Within DFT-r2SCAN, the 119Sn nuclear gamma resonance (NGR) spectrum of Ag$_{2}$AuSnS$_{4}$ in No. 121 is found to have a Sn Mössbauer shift δ (w.r.t. CaSnO$_{3}$ or SnO$_{2}$) of 1.56 mm/s, a tin quadrupole splitting Δ of -0.03 mm/s, a V$_{zz}$(Sn) of 0.41 ×10²¹ V/m² and a tin electric field gradient (EFG) asymmetry parameter of 0.00.

Within DFT-r2SCAN, the 119Sn Mössbauer spectrum of Zr5Al2Sn in I4/mcm is found to have a Sn Mössbauer shift δ (w.r.t. CaSnO$_{3}$ or SnO$_{2}$) of 1.62 mm/s, a tin quadrupole splitting Δ of -0.07 mm/s, a V$_{zz}$(Sn) of 0.84 ×10²¹ V/m² and a tin electric field gradient (EFG) asymmetry parameter of 0.19.

Within DFT-r2SCAN, the 119Sn nuclear gamma resonance (NGR) spectrum of Li$_{6}$AuSn in No. 166 is found to have a Sn Mössbauer shift δ (w.r.t. CaSnO$_{3}$ or SnO$_{2}$) of 1.83 mm/s, a tin quadrupole splitting Δ of -0.22 mm/s, a V$_{zz}$(Sn) of 2.60 ×10²¹ V/m² and a tin electric field gradient (EFG) asymmetry parameter of 0.00.

The 119Sn nuclear gamma resonance (NGR) spectrum of Ru$_{2}$GaSn in No. 123 was studied in DFT-r2SCAN, where its Sn Mössbauer shift δ (w.r.t. CaSnO$_{3}$ or SnO$_{2}$) equals 1.22 mm/s, its tin quadrupole splitting Δ equals -0.14 mm/s, its V$_{zz}$(Sn) equals 1.68 ×10²¹ V/m² and its tin electric field gradient (EFG) asymmetry parameter equals 0.00.

The 119Sn nuclear gamma resonance (NGR) spectrum of Ti$_{3}$V$_{3}$Sn$_{2}$ in No. 155 was studied in DFT-r2SCAN, where its Sn Mössbauer shift δ (w.r.t. CaSnO$_{3}$ or SnO$_{2}$) equals 1.47 mm/s and its tin electric field gradient (EFG) asymmetry parameter equals 0.00.

Within DFT-r2SCAN, the 119Sn nuclear gamma resonance (NGR) spectrum of Zr$_{3}$SnO in No. 63 is found to have a Sn Mössbauer shift δ (w.r.t. CaSnO$_{3}$ or SnO$_{2}$) of 1.68 mm/s, a tin quadrupole splitting Δ of 0.63 mm/s, a V$_{zz}$(Sn) of -6.82 ×10²¹ V/m² and a tin electric field gradient (EFG) asymmetry parameter of 0.87.

Within r²SCAN+rVV10, the 119Sn nuclear gamma resonance (NGR) spectrum of Mn$_{3}$SnCl$_{8}$ in No. 166 is found to have a Sn Mössbauer shift δ (w.r.t. CaSnO$_{3}$ or SnO$_{2}$) of 4.43 mm/s, a tin quadrupole splitting Δ of -0.33 mm/s, a V$_{zz}$(Sn) of 3.93 ×10²¹ V/m² and a tin electric field gradient (EFG) asymmetry parameter of 0.00.

The 119Sn nuclear gamma resonance (NGR) spectrum of MnPt$_{6}$Sn in No. 123 was studied in DFT-r2SCAN, where its Sn Mössbauer shift δ (w.r.t. CaSnO$_{3}$ or SnO$_{2}$) equals 1.41 mm/s, its tin quadrupole splitting Δ equals -0.10 mm/s, its V$_{zz}$(Sn) equals 1.23 ×10²¹ V/m² and its tin electric field gradient (EFG) asymmetry parameter equals 0.00.

Within DFT-r2SCAN, the 119Sn nuclear gamma resonance (NGR) spectrum of Co$_{4}$SnS$_{8}$ in No. 216 is found to have a Sn Mössbauer shift δ (w.r.t. CaSnO$_{3}$ or SnO$_{2}$) of 1.67 mm/s and a tin quadrupole splitting Δ of 0.00 mm/s.

The 119Sn nuclear gamma resonance (NGR) spectrum of LaSnSb$_{2}$ in No. 129 was studied in r²SCAN+rVV10, where its Sn Mössbauer shift δ (w.r.t. CaSnO$_{3}$ or SnO$_{2}$) equals 2.93 mm/s, its tin quadrupole splitting Δ equals -0.64 mm/s, its V$_{zz}$(Sn) equals 7.78 ×10²¹ V/m² and its tin electric field gradient (EFG) asymmetry parameter equals 0.00.

The 119Sn nuclear gamma resonance (NGR) spectrum of Zr$_{3}$SnC in No. 63 was studied in DFT-r2SCAN, where its Sn Mössbauer shift δ (w.r.t. CaSnO$_{3}$ or SnO$_{2}$) equals 1.76 mm/s, its tin quadrupole splitting Δ equals -1.45 mm/s, its V$_{zz}$(Sn) equals 16.7 ×10²¹ V/m² and its tin electric field gradient (EFG) asymmetry parameter equals 0.52.

The 119Sn nuclear gamma resonance (NGR) spectrum of Sn$_{4}$GeS$_{5}$ in No. 79 was studied in DFT-r2SCAN, where its Sn Mössbauer shift δ (w.r.t. CaSnO$_{3}$ or SnO$_{2}$) equals 3.75 mm/s, its tin quadrupole splitting Δ equals -0.44 mm/s, its V$_{zz}$(Sn) equals 4.90 ×10²¹ V/m² and its tin electric field gradient (EFG) asymmetry parameter equals 0.75.

The 119Sn nuclear gamma resonance (NGR) spectrum of Pd$_{12}$Ga$_{3}$Sn in No. 123 was studied in DFT-r2SCAN, where its Sn Mössbauer shift δ (w.r.t. CaSnO$_{3}$ or SnO$_{2}$) equals 1.66 mm/s, its tin quadrupole splitting Δ equals -0.07 mm/s, its V$_{zz}$(Sn) equals 0.80 ×10²¹ V/m² and its tin electric field gradient (EFG) asymmetry parameter equals 0.00.

The 119Sn nuclear gamma resonance (NGR) spectrum of Mg$_{2}$HfSn in No. 123 was studied in DFT-r2SCAN, where its Sn Mössbauer shift δ (w.r.t. CaSnO$_{3}$ or SnO$_{2}$) equals 1.66 mm/s, its tin quadrupole splitting Δ equals -1.16 mm/s, its V$_{zz}$(Sn) equals 14.0 ×10²¹ V/m² and its tin electric field gradient (EFG) asymmetry parameter equals 0.00.

Within DFT-r2SCAN, the 119Sn nuclear gamma resonance (NGR) spectrum of Ce$_{6}$Mg$_{23}$Sn in No. 225 is found to have a Sn Mössbauer shift δ (w.r.t. CaSnO$_{3}$ or SnO$_{2}$) of 2.05 mm/s, a tin quadrupole splitting Δ of -0.01 mm/s, a V$_{zz}$(Sn) of 0.082 ×10²¹ V/m² and a tin electric field gradient (EFG) asymmetry parameter of 0.12.

The 119Sn nuclear gamma resonance (NGR) spectrum of Rh$_{2}$InSn in No. 139 was studied in DFT-r2SCAN, where its Sn Mössbauer shift δ (w.r.t. CaSnO$_{3}$ or SnO$_{2}$) equals 1.45 mm/s, its tin quadrupole splitting Δ equals 0.43 mm/s, its V$_{zz}$(Sn) equals -5.17 ×10²¹ V/m² and its tin electric field gradient (EFG) asymmetry parameter equals 0.00.